Q: What does DFT-r2SCAN give for ScHfPdPt (No. 216)?
A: The electrons per atom (filled shells, Pt 5d) is 8.9 and the band centre from the Fermi level (filled shells, Pt 5d) is -4.20 eV.

Q: What does DFT-r2SCAN give for Nd2SnS5 (Pbam) (at 600 K)?
A: The median speed (heat carriers along the best direction) is 2.0 km/s and the median lifetime (heat carriers along the best direction) is 2.5 ps.